Calculated properties

r2SCAN meta-GGA gives La₄Rh₃Cu in Pmm2 a plasma energy ħω_p of 3.84 eV, an RMS Fermi velocity of 4.73 ×10⁵ m/s, a ρ·λ of 16.5 ×10⁻¹⁶ Ω m², a smallest intraband plasma frequency of 3.49 eV, a maximum plasma frequency of 4.01 eV and a ρλ along the most favorable axis of 15.0 ×10⁻¹⁶ Ω m².